Formula; Symmetry; Functional; Remark; Result
MgSiO3; C2/m; rigid-ion Morse (force field); -; "conventional cell volume (Z = 4) 203.0 Å³; volume per atom 10.15 Å³"
PbSiP2; R3m; LDA; -; "cell volume (hexagonal axes) 300.3 Å³; number of formula units Z 3"
NaYTe2; R-3m; PBE; -; unit cell volume (hexagonal axes, Z = 3) 385.9 Å³
Ni2P2S3Te3; Cm; rev-vdW-DF2; -; unit cell volume (20 atoms) 443.6 Å³
LiMgSc2Pt2; P-1; HISS+SOC; -; conventional cell volume (6 atoms) 106.3 Å³
PtTeSe; Pmn21; SCAN+rVV10; -; cell volume (Z = 2) 135.8 Å³
K2LaO6At; Fm-3m; PET-MAD-S 1.6 (machine-learned potential); -; "unit cell volume 659.0 Å³; number of atoms in the cell 40; volume per atom 16.48 Å³"
Na2Mg2PBi; P4mm; r2SCAN; -; "conventional cell volume 149.0 Å³; number of atoms in the cell 6"
PbPtF6; R-3m; r2SCAN+rVV10; -; unit cell volume (hexagonal axes, 24 atoms) 320.2 Å³
Y3AlN4; Pm-3m; PET-OMat-S (machine-learned potential); -; "cell volume V 108.9 Å³; number of atoms in the cell 8; volume per atom 13.61 Å³"
rhombohedral GeSe; -; r2SCAN+rVV10; -; "unit-cell volume (hexagonal axes) 137.7 Å³; number of formula units Z 3"
ZrIr2Ga; I4/mmm; r2SCAN; -; "unit cell volume 126.4 Å³; number of formula units Z 2"
Co2TaSi2; I4/mmm; LDA; -; "cell volume 121.4 Å³; number of formula units Z 2; volume per atom 12.14 Å³"
BeZnGe2As4; I-4; PBEsol; -; "unit cell volume 336.0 Å³; number of atoms in the cell 16"
MgPo; P63mc; r2SCAN+rVV10; -; "volume of the unit cell 145.6 Å³; number of formula units Z 2"
Mn2InP2; Cmmm; PET-OMat-S (machine-learned potential); not the ground state; "unit cell volume 178.4 Å³; number of formula units Z 2"
trigonal Li2ZrF6; -; MS0; -; volume of the conventional unit cell (Z = 1) 97.83 Å³
Ca2AuBi; P21/m; r2SCAN; -; "unit cell volume 228.2 Å³; number of formula units Z 2; volume per atom 28.53 Å³"
Ge4SSe3; R-3m; r2SCAN; -; "unit cell volume (hexagonal axes) 516.8 Å³; number of formula units Z 3"
Li2O; Fm-3m; r2SCAN; -; unit cell volume (Z = 4) 96.37 Å³
Nb2PtS4Se2; P3m1; r2SCAN+D3(BJ); -; "volume of the conventional unit cell 182.4 Å³; number of formula units Z 1; volume per atom 20.27 Å³"
SrTiNb2N5; Cmcm; r2SCAN; -; cell volume (Z = 4) 427.3 Å³
beta-RuP4; P-1; r2SCAN+rVV10; -; "volume of the conventional unit cell (Z = 3) 232.7 Å³; volume per atom 15.51 Å³"
Ga8PbAs6Te; F-43m; r2SCAN; -; volume of the conventional unit cell (64 atoms) 1585 Å³